First-principles data

## Na₂NpTeO₇ (#40)
DFT (r2SCAN) results
energy above the hull (EAH): 0.0 meV atom⁻¹
cohesion energy: 4.76 eV per atom
mass density: 5.93 g cm⁻³
ΔE_f with SOC: -2.160 eV per atom

## Ba₄Bi₂As (#12)
r²SCAN+rVV10 results
energy above the hull (EAH): 74 meV atom⁻¹
cohesion energy: 3.61 eV per atom
mass density: 6.08 g cm⁻³

## RaPm2PdO5 (P4/mbm)
DFT (r2SCAN) results
remark: 4f levels left out
energy above the hull (EAH): 0.0 meV atom⁻¹
mass density: 8.60 g cm⁻³
ΔE_f with SOC: -2.848 eV per atom

## K₂B₂S₅ (#62)
r²SCAN+rVV10 results
energy above the hull (EAH): 9 meV atom⁻¹
cohesion energy: 4.22 eV per atom
mass density: 1.96 g cm⁻³

## zinc metasilicate (#72)
DFT (r2SCAN) results
energy above the hull (EAH): 39 meV atom⁻¹
cohesion energy: 5.38 eV per atom
mass density: 3.80 g cm⁻³
lab value: ZnSiO3 (amorphous): density 3.86 g/cm³ (glass)

## Sn3GeO8 (Immm)
DFT (r2SCAN) results
energy above the hull (EAH): 35 meV atom⁻¹
cohesion energy: 4.85 eV per atom
mass density: 6.77 g cm⁻³
ΔE_f with SOC: -1.815 eV per atom

## Cu2PtCl6 (R-3)
r²SCAN+rVV10 results
energy above the hull (EAH): 29 meV atom⁻¹
cohesion energy: 3.19 eV per atom
mass density: 4.72 g cm⁻³
ΔE_f with SOC: -0.717 eV per atom

## CsAg₃TiSe₄ (#215)
r²SCAN+rVV10 results
energy above the hull (EAH): 84 meV atom⁻¹
cohesion energy: 3.62 eV per atom
mass density: 4.92 g cm⁻³

## Sr₁₁AlSb₉ (#45)
r²SCAN+rVV10 results
energy above the hull (EAH): 0.0 meV atom⁻¹
cohesion energy: 3.62 eV per atom
mass density: 4.88 g cm⁻³
ΔE_f with SOC: -1.221 eV per atom

## cubic cesium lead bromide (#221)
r²SCAN+rVV10 results
energy above the hull (EAH): 36 meV atom⁻¹
cohesion energy: 3.12 eV per atom
mass density: 4.73 g cm⁻³
ΔE_f with SOC: -1.400 eV per atom
lab value: CsPbBr3 (orthorhombic, Pnma): density 4.87 g/cm³ (300 K)

## LaUTiO₆ (#163)
r²SCAN+U results
energy above the hull (EAH): 59 meV atom⁻¹
mass density: 6.55 g cm⁻³

## FrGaHP₃O₁₀ (#5)
DFT (r2SCAN) results
energy above the hull (EAH): 0.0 meV atom⁻¹
mass density: 3.92 g cm⁻³
ΔE_f with SOC: -2.259 eV per atom